YSc₂As [Cmcm, #63]
functional: r2SCAN
resistivity times mean free path along worst axis: 79.4 ×10⁻¹⁶ Ω m²

V3CP [Cmcm]
functional: r2SCAN
resistivity times mean free path along worst axis: 20.7 ×10⁻¹⁶ Ω m²

La6PdAg [I4/mmm]
functional: r2SCAN
resistivity times mean free path along worst axis: 22.0 ×10⁻¹⁶ Ω m²

Sr3Pd2Ge4 [C2/m]
functional: r2SCAN
resistivity times mean free path along worst axis: 147 ×10⁻¹⁶ Ω m²

Sc₄CP [C2/c, #15]
functional: r2SCAN
resistivity times mean free path along worst axis: 60.8 ×10⁻¹⁶ Ω m²
spin polarisation of current: 32 %

SrRhSn₂ [Cmcm, #63]
functional: r2SCAN
resistivity times mean free path along worst axis: 24.4 ×10⁻¹⁶ Ω m²

Ca2IrZn3 [R-3m]
functional: r2SCAN
resistivity times mean free path along worst axis: 14.4 ×10⁻¹⁶ Ω m²

WMo₃B₄ [Amm2, #38]
functional: r2SCAN
resistivity times mean free path along worst axis: 9.39 ×10⁻¹⁶ Ω m²

Pd₂PtCu [Cmmm, #65]
functional: r2SCAN
resistivity times mean free path along worst axis: 7.57 ×10⁻¹⁶ Ω m²

ZrTi₂NiPd₃As₄ [Pm, #6]
functional: r2SCAN
resistivity times mean free path along worst axis: 212 ×10⁻¹⁶ Ω m²

YZr₂Fe [Immm, #71]
functional: r2SCAN
resistivity times mean free path along worst axis: 28.9 ×10⁻¹⁶ Ω m²

Sc4CBi2 [I4/mmm]
functional: r2SCAN
resistivity times mean free path along worst axis: 36.0 ×10⁻¹⁶ Ω m²
spin polarisation of current: 22 %

Hf6Sn2B [P-62m]
functional: r2SCAN
resistivity times mean free path along worst axis: 50.6 ×10⁻¹⁶ Ω m²

La₄Rh₂I [R3̄m, #166]
functional: r2SCAN+rVV10
resistivity times mean free path along worst axis: 39.0 ×10⁻¹⁶ Ω m²

Nb2SiTe4 [P2/m]
functional: r2SCAN+rVV10
resistivity times mean free path along worst axis: 617 ×10⁻¹⁶ Ω m²

SrCa3Pt [C2]
functional: r2SCAN
resistivity times mean free path along worst axis: 37.6 ×10⁻¹⁶ Ω m²

D023 MnPd₃
functional: r2SCAN
resistivity times mean free path along worst axis: 28.9 ×10⁻¹⁶ Ω m²

ScNb2Mn9 [C2/m]
functional: r2SCAN
resistivity times mean free path along worst axis: 51.4 ×10⁻¹⁶ Ω m²

LaAgAl3 [Cmcm]
functional: r2SCAN
resistivity times mean free path along worst axis: 21.0 ×10⁻¹⁶ Ω m²

Cu6AgGa [P-6m2]
functional: r2SCAN
resistivity times mean free path along worst axis: 11.8 ×10⁻¹⁶ Ω m²

ScZn₂In [Amm2, #38]
functional: r2SCAN
resistivity times mean free path along worst axis: 22.0 ×10⁻¹⁶ Ω m²

BaCa₃Al₈ [P3m1, #156]
functional: r2SCAN
resistivity times mean free path along worst axis: 23.3 ×10⁻¹⁶ Ω m²

InGa2Bi2 [P4/mbm]
functional: r2SCAN+rVV10
resistivity times mean free path along worst axis: 18.7 ×10⁻¹⁶ Ω m²

Y₄SiS₃ [I4/mmm, #139]
functional: r2SCAN
resistivity times mean free path along worst axis: 23.5 ×10⁻¹⁶ Ω m²